DFT results

Crystal  Symmetry  Functional  Crystal density [g/cm3]  Cohesive energy [eV per atom]  Electronic DOS g(EF) [per eV per atom]
MgNiSb  I4/mmm, no. 139  r2SCAN+rVV10  5.80  3.34  0.548